monoclinic lithium monoarsenide (LiAs) (P21/c), temperature: 300, grain: 50 by Boltzmann equation in r²SCAN -> mean relative phonon linewidth at 300 K (BTE, r2SCAN) 9.5 %